DFT results

Pd2SnRuTe6 in P21/m, no. 11 was studied in r2SCAN+rVV10, where its density equals 8.10 g/cm³, its energy above competing phases equals 31 meV/atom, its cohesive energy equals 3.76 eV/atom and its states at Fermi level equals 0.31 per eV per atom.
the MgHg2Se3 (0 1 0) surface in Cmc21, no. 36 was studied in r2SCAN+rVV10, where its surface energy equals 0.35 J/m².